Calculated properties

La<sub>3</sub>B<sub>2</sub> (#127)
functional: r²SCAN
net spin moment: 0.0 μ_B/atom

KSn<sub>3</sub>As<sub>3</sub> (#62)
functional: r²SCAN+rVV10, calibrated
¹¹⁹Sn isomer shift: 2.28 mm/s

Lu<sub>3</sub>GaO<sub>6</sub> (#36), 12 GPa
functional: r²SCAN
softest optical mode frequency at q = 0 (negative if unstable): 79.12 cm-1
mean clamped-ion dielectric constant: 4.006
direction-averaged n(0): 2.002

YFeNi<sub>2</sub> (#194)
functional: r²SCAN
occupation n_4d per Y atom: 2.2
barycentre of the filled part of the Y 4d band referenced to the Fermi energy: -2.33 eV
occupation n_3d per Fe atom: 6.6
barycentre of the filled part of the Fe 3d band referenced to the Fermi energy: -3.16 eV
occupation n_3d per Ni atom: 8.8
barycentre of the filled part of the Ni 3d band referenced to the Fermi energy: -2.15 eV

Pd (001) coating on baddeleyite-type ZrO<sub>2</sub> (111)
functional: r²SCAN+rVV10
remark: this method failed a lab check: a work of adhesion's change between two substrates
interfacial cleavage energy: 1.32 J m-2
min(W<sub>sep</sub>, 2γ_metal): 1.32 J m-2
Young contact angle θ<sub>Y</sub>: 112 degrees

La<sub>4</sub>HfN<sub>5</sub>(130) surface (#79), terminated by N over La<sub>4</sub>HfN<sub>3</sub>
functional: r²SCAN
vacuum work function: 1.5 eV

Sc<sub>3</sub>Al<sub>4</sub> (#71)
functional: r²SCAN
intensity reflection coefficient at 450 nm: 45 %
intensity reflection coefficient at 550 nm: 53 %
intensity reflection coefficient at 633 nm: 53 %
intensity reflection coefficient at 650 nm: 53 %

TiNb<sub>2</sub>Sn (#123)
functional: r²SCAN
average interband dielectric loss factor ε″ over the 800–2500 nm band: 42

Rb<sub>2</sub>CaMnF<sub>6</sub> (#225)
functional: r²SCAN+U
net spin moment: 0.5 μ_B/atom

CmAtO5 (C2/c)
functional: r²SCAN
remark: One compound that might be among its lowest competing phases, CmAt3O9 (structure by analogy, space group P2_1/c, with 52 atoms in its primitive cell), went uncalculated, so the energy above the hull may be too low
energy above hull (E<sub>hull</sub>): 140 meV per atom

Sc<sub>3</sub>CuSn<sub>3</sub> (#12)
functional: r²SCAN
elastic stiffness constant C<sub>44</sub>: 58.9 GPa
elastic stiffness constant C<sub>55</sub>: 22.0 GPa
elastic stiffness constant C<sub>66</sub>: 36.8 GPa
elastic stiffness constant C<sub>15</sub>: -4.1 GPa

monoclinic SrNb<sub>2</sub>O<sub>6</sub>
functional: r²SCAN
m<sub>e</sub>* (6° from a*): 1.2 mₑ
effective mass of electrons at an angle of 6° to the crystallographic c axis: 2.2 mₑ
conduction-band effective mass along b: 6.8 mₑ

MnFeCuGe<sub>2</sub>(100) surface (#51), terminated by half a plane of FeGe<sub>2</sub> over MnCu
functional: r²SCAN
E<sub>surf</sub>: 1.3 J m-2

Ag<sub>6</sub>TeSe<sub>6</sub> (#166)
functional: r²SCAN
mean atomic volume: 24 Å3/atom

GaVO4 (Pnc2)
functional: r²SCAN
remark: signs depend on the cell's orientation
Pockels coefficient r<sub>42</sub>: 11.9 pm/V
Pockels coefficient r<sub>33</sub>: 8.73 pm/V
Pockels coefficient r<sub>51</sub>: 5.51 pm/V
Pockels coefficient r<sub>23</sub>: 5.01 pm/V
Pockels coefficient r<sub>13</sub>: 3.69 pm/V

Ti<sub>2</sub>GeN (#194)
functional: r²SCAN
intrinsic resistivity at 300 K: 19 μΩ·cm